DFT results

Calculations on VO (No. 59) with r2SCAN+U, Reuss's bound at 300 K yield a Reuss bulk modulus at 300 K by r2SCAN+U of 170.5 GPa.